wurtzite aluminum nitride (AlN) (P63mc, hexagonal), at 5 GPa
functional: PBEsol
lowest Γ-point phonon frequency excluding acoustic modes (imaginary reported as negative): 235.3 cm^-1
direction-averaged CLTE at 300 K: 2.521 ×10⁻⁶ K⁻¹
in-plane (⊥ c) coefficient of linear thermal expansion at 300 K: 2.770 ×10⁻⁶ K⁻¹
linear thermal expansion coefficient parallel to the c axis at 300 K: 2.023 ×10⁻⁶ K⁻¹
Gruneisen gamma at 300 K: 0.688
heat capacity at 300 K under constant pressure: 29.90 J/(mol K)
expt.: AlN (P63mc) at ambient pressure: linear thermal expansion coefficient = 4.2 10⁻⁶/K (along c, 293 to 1073 K), heat capacity = 30.26 J/(mol K) (ceramic, 300 K); AlN (hexagonal, P63mc) at ambient pressure: linear thermal expansion coefficient = 4 10⁻⁶/K (single crystal, whisker), linear thermal expansion coefficient = 5.27 10⁻⁶/K (in the basal plane, 293 to 1073 K)